Simulation summary

RbKNaAs (P63mc) by GGA-PBEsol => cell volume V (8 atoms) 268.2 Å³
ZrGeO4 (Cmmm) by DFT-LDA => cell volume V (Z = 2) 131.5 Å³
TlBi2O6 (P42/mnm) by r2SCAN meta-GGA => cell volume V (18 atoms) 261.9 Å³
Li2BaEuF6 (Fm-3m) by r2SCAN meta-GGA => cell volume V 476.8 Å³, number of formula units Z 4, volume per atom 11.92 Å³
HfTaGe (I4/mmm) by HSE06 hybrid DFT => cell volume V (12 atoms) 219.2 Å³
Th3HgC (Pm-3m) by r2SCAN meta-GGA => cell volume V (Z = 1) 130.4 Å³
Cd3HgSb4As4 (R3m) by r2SCAN-L => cell volume V (hexagonal axes) 968.8 Å³, number of formula units Z 3
WFe3Ni4 (I4/mmm) by GGA-PBEsol => cell volume V (16 atoms) 178.1 Å³